[DFT-r2SCAN] Pu4Cl5F4 (I4/m): nearest-neighbour Pu–F distance = 2.44 Å, nearest-neighbour Pu–Cl distance = 2.95 Å
[DFT-r2SCAN] SrPt2In (R-3m): imaginary part of the dielectric constant due to interband transitions at 0.5 eV = 52, imaginary part of the dielectric constant due to interband transitions at 0.75 eV = 36, imaginary part of the dielectric constant due to interband transitions at 1 eV = 22, imaginary part of the dielectric constant due to interband transitions at 1.25 eV = 11, imaginary part of the dielectric constant due to interband transitions at 1.5 eV = 14, imaginary part of the dielectric constant due to interband transitions at 2 eV = 8.2
[DFT-r2SCAN] hexagonal YGaO₃ (P6₃cm): average second-order on-site IFC of Y atoms = 266 N/m, average second-order on-site IFC of Ga atoms = 271 N/m, average second-order on-site IFC of O atoms = 197 N/m
[r2SCAN+rVV10] C₁₂H₄₀As₂Mn₃N₈S₈ (P1̄): critical temperature for antiferromagnetic order = 18 K, MFA critical temperature T_c = 63 K, paramagnetic Curie temperature θ_p = -72 K, bandwidth of spin-wave excitations = 7.0 meV, largest spin-wave velocity = 4.3 km s⁻¹
[r2SCAN+rVV10] Fm-3m NiO(100) on F-43m LiAlGe(110): W_sep = 0.989 J m-2, minimum interfacial distance = 1.91 Å, dipole-induced potential shift at the interface = 0.0659 eV
[DFT-HSE06] Fr2 I6 Pa1 (Fm3̄m): calculated band gap E_g = 3.21 eV
[DFT-r2SCAN] In5 La4 Pt2 (P2/m): ΔH_f = -0.83 eV/atom
[DFT-r2SCAN] fcc Pd, dilute Ru solute (remark: it replaces Pd): heat of solution ΔH_sol from the pure element = 0.40 eV, solution energy at the solubility limit = 0.40 eV, ΔV = -0.1 Å³ per solute atom, magnetic moment of the solute atom = 2.4 μB
[HSE03] Ag1 Cu4 Pt3 (Pmm2): calculated band gap E_g = 0.00 eV
[DFT-r2SCAN] Ga2 In1 Sn1 (P4/nmm): ΔH_f = 0.17 eV/atom
[r2SCAN shifted to the HSE06 gap] Hf1 K3 S8 Sc3 (R3̄m): calculated absorption onset energy minus bandgap = 0.82 eV, direct absorption onset at α = 10 μm⁻¹ = 3.45 eV, α at 589 nm (direct transitions only) = 0.00 per μm, theoretical maximum power conversion efficiency of a 0.5 μm thick solar cell from direct absorption = 3.4 %
[DFT-r2SCAN] Ag5 Ge1 Y6 (Cmmm): spectral extent of optical hyperbolicity = 0.00 eV, average interband contribution to Im(ε) in the 800–2500 nm range = 31
[DFT-r2SCAN] Fe2NiAu (P4/mmm): shear modulus = 81.2 GPa, Young's modulus (Y) = 212 GPa, Poisson ratio (ν) = 0.30, density = 11.7 g/cc, bulk modulus B = 179 GPa, universal anisotropy factor A_U = 1.4
[DFT-r2SCAN] Mg1 Rh3 Sb3 Ta2 (Cc): effective electron mass at 5° to the [101̄] direction = 1.0 m_e, effective electron mass m*_e (⊥ to that direction) = 0.73 m_e
[r2SCAN+rVV10 with HSE06 band edges] Imma Zn2SnO4(010) [spinel (110)] on P-4m2 AlInAs2(112) [zincblende (110)]: VBO (Zn₂SnO₄ relative to AlInAs₂) = -2.09 eV, CBO (Zn₂SnO₄ relative to AlInAs₂) = -0.67 eV
[DFT-r2SCAN] Gd1 K3 O7 Si2 (P6₃/mcm): ΔH_f = -2.91 eV/atom